compound  space group  functional  bulk elastic modulus [GPa]
Hg2ZnS3  Cmc21  r²SCAN  64
AuPt₃  Pm-3m, cubic  r²SCAN  240
AgPtS₂O₈  C2/m, monoclinic  r²SCAN  50
Ti₂Al₃Lu₃O₁₂  Ia-3d, cubic  r²SCAN  182
RhRu5  Cmmm  GGA-PBEsol  335
LiMgPdSb  F-43m  r²SCAN  79
Mo₃HfC₃  Pm-3m, cubic  r²SCAN  297
Bi₃Hf₄Te  Pmmn, orthorhombic  r2SCAN+rVV10  49